Computed values

[SevenNet-l3i5 (machine-learned potential)] CuGe₂HfPd [No. 119]: lowest zone-center optical phonon frequency (negative if imaginary) = 63.43 cm⁻¹
[r2SCAN] InS₂Sc [No. 166]: lowest zone-center optical phonon frequency (negative if imaginary) = 40.95 cm⁻¹
[PBEsol] MgGa2GeN4 [I-42m]: lowest zone-center optical phonon frequency (negative if imaginary) = 200.9 cm⁻¹, direction-averaged optical dielectric constant = 5.606, mean κ_lat (T = 300 K) = 81.47 W m-1 K-1, basal-plane (⊥ c) lattice thermal conductivity at T = 300 K = 81.51 W m-1 K-1, lattice contribution to the c-axis thermal conductivity at 300 K = 81.40 W m-1 K-1, orientation-averaged phonon thermal conductivity at 300 K for isotopically pure material = 88.49 W m-1 K-1
[GFN1-xTB (tight binding)] GeSi₄Sn₃ [No. 3], +2.4% uniaxial strain along [001]: lowest zone-center optical phonon frequency (negative if imaginary) = 32.05 cm⁻¹
[r2SCAN] D022 MoNi3 [I4/mmm]: lowest zone-center optical phonon frequency (negative if imaginary) = 195.0 cm⁻¹
[r2SCAN] Cd2Pb2SeTe3 [R3m], on the lattice of Cd2Hg2SeTe3: lowest zone-center optical phonon frequency (negative if imaginary) = -33.71 cm⁻¹
[r²SCAN+D3(BJ)] PtSe₂ [No. 166], at 1 GPa: lowest zone-center optical phonon frequency (negative if imaginary) = 179.2 cm⁻¹
[MACE-MPA-0 (machine-learned potential)] RuTaW₄ [No. 164]: lowest zone-center optical phonon frequency (negative if imaginary) = 105.5 cm⁻¹
[PBEsol] Sc2AlN3 [Immm], -0.5% uniaxial strain along [001]: lowest zone-center optical phonon frequency (negative if imaginary) = 112.8 cm⁻¹
[r2SCAN] TaVFe4Ga2 [I4/mmm]: lowest zone-center optical phonon frequency (negative if imaginary) = 128.1 cm⁻¹
[HSE06] Sc2HfCdC [P4/mmm]: lowest zone-center optical phonon frequency (negative if imaginary) = 106.4 cm⁻¹
[PET-OMat-S (machine-learned potential)] Ni₅Sc₄Zn [No. 123]: lowest zone-center optical phonon frequency (negative if imaginary) = 61.95 cm⁻¹
[HSE06] Mo₄Ta [No. 87]: lowest zone-center optical phonon frequency (negative if imaginary) = 156.5 cm⁻¹
[PBEsol] HfTi3CN2 [Imm2]: lowest zone-center optical phonon frequency (negative if imaginary) = 202.7 cm⁻¹, electron-phonon coupling strength λ = 0.663, electronic mean free path ℓ at 300 K = 2.747 nm
[rev-vdW-DF2] As₄BGaSb₂ [No. 156]: lowest zone-center optical phonon frequency (negative if imaginary) = -31.23 cm⁻¹
[PBEsol] GaNbPt₆ [No. 123]: lowest zone-center optical phonon frequency (negative if imaginary) = 78.79 cm⁻¹
[HSE06+D3(BJ)] AsIZn [No. 63]: lowest zone-center optical phonon frequency (negative if imaginary) = 27.12 cm⁻¹
[SevenNet-0 (machine-learned potential)] YScAl2N4 [R3m]: lowest zone-center optical phonon frequency (negative if imaginary) = 78.77 cm⁻¹
[PET-OMat-S (machine-learned potential)] CdPt5P [P4/mmm], on the lattice of MgPt5P: lowest zone-center optical phonon frequency (negative if imaginary) = 54.10 cm⁻¹
[PET-OMAD-S (machine-learned potential)] hexagonal close-packed Al, +3.6% shear strain between [1-100] and [0001]: lowest zone-center optical phonon frequency (negative if imaginary) = 136.8 cm⁻¹
[r2SCAN] AsBa₂F₂SbZn₂ [No. 99], -1% uniaxial strain along [100] (remark: doubtful: the k-mesh, or the interpolation on it, may be too coarse): lowest zone-center optical phonon frequency (negative if imaginary) = -52.97 cm⁻¹
[r2SCAN] SrGe4O9 [C2]: lowest zone-center optical phonon frequency (negative if imaginary) = 65.17 cm⁻¹, direction-averaged optical dielectric constant = 3.251, long-wavelength index of refraction (isotropic average) = 1.803
[HSE06] Al₂B₂GaP₅ [No. 8], +1.5% uniaxial strain along [010]: lowest zone-center optical phonon frequency (negative if imaginary) = 110.7 cm⁻¹
[MACE-MPA-0 (machine-learned potential)] Ba₅Hf₄Te₁₃ [No. 139]: lowest zone-center optical phonon frequency (negative if imaginary) = -42.26 cm⁻¹
[r2SCAN] Al₂GaInP₄ [No. 111], +2.4% uniaxial strain along [001], other dimensions held: lowest zone-center optical phonon frequency (negative if imaginary) = 83.51 cm⁻¹
[MACE-MPA-0 (machine-learned potential)] AsAuKRb [No. 38]: lowest zone-center optical phonon frequency (negative if imaginary) = 35.24 cm⁻¹